First-principles data

Within r2SCAN, a random alloy of Gd0.5Y0.5NbO4 (C2/c) is found to have an average gadolinium–oxygen nearest-neighbour (NN) separation of 2.39 Å and an average yttrium–oxygen nearest-neighbour (NN) separation of 2.37 Å.
Within r2SCAN, a chemically disordered alloy of Ru₀.₂₅Co₀.₇₅ (P6₃/mmc, No. 194) is found to have an average Ru–Ru nearest-neighbor distance of 2.57 Å, an average ruthenium–cobalt nearest-neighbour (NN) separation of 2.56 Å and an average Co–Co nearest-neighbor distance of 2.52 Å.
A chemically disordered alloy of Nb₃Te₀.₇₅Rh₀.₂₅ (Pm-3n, No. 223) was studied in r2SCAN, where its average niobium–tellurium nearest-neighbour (NN) separation equals 2.94 Å and its average niobium–rhodium nearest-neighbour (NN) separation equals 2.90 Å.
Within r2SCAN, a chemically disordered alloy of LaY₀.₂₅Pd₀.₇₅O₃ (Pnma, No. 62) is found to have an average yttrium–oxygen nearest-neighbour (NN) separation of 2.22 Å and an average palladium–oxygen nearest-neighbour (NN) separation of 2.12 Å.
A random alloy of B0.933Ir0.067As (F-43m) was studied in r2SCAN, where its average boron–arsenic nearest-neighbour (NN) separation equals 2.08 Å and its average iridium–arsenic nearest-neighbour (NN) separation equals 2.31 Å.
Within r2SCAN, a chemically disordered alloy of Te₀.₉₃₈Se₀.₀₆₂O₃ (R-3c, No. 167) is found to have an average tellurium–oxygen nearest-neighbour (NN) separation of 1.92 Å and an average selenium–oxygen nearest-neighbour (NN) separation of 1.82 Å.
A chemically disordered alloy of LaTi₀.₃₇₅Sc₀.₆₂₅O₃ (Pnma, No. 62) was studied in r2SCAN+U, where its average titanium–oxygen nearest-neighbour (NN) separation equals 2.06 Å and its average scandium–oxygen nearest-neighbour (NN) separation equals 2.10 Å.
Within r2SCAN+rVV10, a random alloy of Mo0.75W0.25Se2 (P63/mmc) is found to have an average molybdenum–selenium nearest-neighbour (NN) separation of 2.53 Å and an average tungsten–selenium nearest-neighbour (NN) separation of 2.53 Å.
Within r2SCAN, a random alloy of Ga1.792Al0.208O3 (R-3c) is found to have an average gallium–oxygen nearest-neighbour (NN) separation of 2.00 Å and an average aluminum–oxygen nearest-neighbour (NN) separation of 1.94 Å.
A random alloy of LaTi0.75Sc0.25O3 (Pnma) was studied in r2SCAN+U, where its average titanium–oxygen nearest-neighbour (NN) separation equals 2.06 Å and its average scandium–oxygen nearest-neighbour (NN) separation equals 2.09 Å.
A random alloy of Gd0.375Bi0.625VO4 (I41/amd) was studied in r2SCAN, where its average gadolinium–oxygen nearest-neighbour (NN) separation equals 2.41 Å and its average bismuth–oxygen nearest-neighbour (NN) separation equals 2.44 Å.
Within r2SCAN+rVV10, a chemically disordered alloy of W₀.₇₅Cr₀.₂₅Te₂ (P6₃/mmc, No. 194) is found to have an average tungsten–tellurium nearest-neighbour (NN) separation of 2.73 Å and an average chromium–tellurium nearest-neighbour (NN) separation of 2.69 Å.
Within r2SCAN+rVV10, a chemically disordered alloy of (As₀.₁Sb₀.₉)₂Te₃ (R-3m, No. 166) is found to have an average arsenic–tellurium nearest-neighbour (NN) separation of 2.96 Å and an average antimony–tellurium nearest-neighbour (NN) separation of 3.08 Å.
A random alloy of AuAl1.476Ga0.524 (Fm-3m) was studied in r2SCAN, where its average gold–aluminum nearest-neighbour (NN) separation equals 2.60 Å and its average gold–gallium nearest-neighbour (NN) separation equals 2.63 Å.
A chemically disordered alloy of (Y₀.₆₂₅La₀.₃₇₅)₂O₃ (Ia-3, No. 206) was studied in r2SCAN, where its average yttrium–oxygen nearest-neighbour (NN) separation equals 2.30 Å and its average lanthanum–oxygen nearest-neighbour (NN) separation equals 2.42 Å.
A random alloy of Cd0.65Zn0.35SnAs2 (I-42d) was studied in r2SCAN+rVV10, where its average cadmium–arsenic nearest-neighbour (NN) separation equals 2.63 Å and its average zinc–arsenic nearest-neighbour (NN) separation equals 2.48 Å.
A chemically disordered alloy of LaV₀.₇₅Co₀.₂₅O₃ (P2₁/c, No. 14) was studied in r2SCAN+U, where its average vanadium–oxygen nearest-neighbour (NN) separation equals 1.99 Å and its average cobalt–oxygen nearest-neighbour (NN) separation equals 2.08 Å.
A chemically disordered alloy of In₀.₉₂₇La₀.₀₇₃P (F-43m, No. 216) was studied in r2SCAN+rVV10, where its average indium–phosphorus nearest-neighbour (NN) separation equals 2.56 Å and its average lanthanum–phosphorus nearest-neighbour (NN) separation equals 2.85 Å.
A chemically disordered alloy of LaTi₀.₂₅Y₀.₇₅O₃ (Pnma, No. 62) was studied in r2SCAN+U, where its average titanium–oxygen nearest-neighbour (NN) separation equals 2.10 Å and its average yttrium–oxygen nearest-neighbour (NN) separation equals 2.25 Å.
Within r2SCAN, a chemically disordered alloy of Ta₀.₇₅Y₀.₂₅B₂ (P6/mmm, No. 191) is found to have an average tantalum–boron nearest-neighbour (NN) separation of 2.48 Å and an average yttrium–boron nearest-neighbour (NN) separation of 2.52 Å.
Within r2SCAN, a chemically disordered alloy of La₃Ir₀.₁₂₅Nb₀.₈₇₅O₇ (Cmcm, No. 63) is found to have an average iridium–oxygen nearest-neighbour (NN) separation of 1.98 Å and an average niobium–oxygen nearest-neighbour (NN) separation of 2.00 Å.